DFT results

According to DFT (r2SCAN), Mo3LiO8 in #12 has a shear modulus of elasticity of 27 GPa and a Young's modulus E of 66 GPa.
According to DFT (r2SCAN), Mg14CoBi in P-6m2 has a shear modulus of elasticity of 21.1 GPa, a Young's modulus E of 54.4 GPa, a negative ratio of transverse to axial strain of 0.29, a mass per unit volume of 2.88 g/cm^3, an incompressibility K of 42.3 GPa and a universal anisotropy index A^U of 0.13.
According to r²SCAN+rVV10, Na2Pt(OH)6 in P-3 has a shear modulus of elasticity of 23.2 GPa, a Young's modulus E of 58.0 GPa, a negative ratio of transverse to axial strain of 0.25, a mass per unit volume of 4.37 g/cm^3, an incompressibility K of 38.5 GPa and a universal anisotropy index A^U of 0.16.
At the DFT (r2SCAN) level, calciborite (CaB2O4) shows a shear modulus of elasticity of 59 GPa and a Young's modulus E of 151 GPa.